DFT results

formula, symmetry, method, remark, "migration barrier for interstitial Cu along the easiest path, by HSE06 [eV]"
BaLa2O4, P21/m, "a search for hops corrected in HSE06 (with a learned potential, which alone relaxed some or all structures)", here with no correction for the supercell's size, 0.94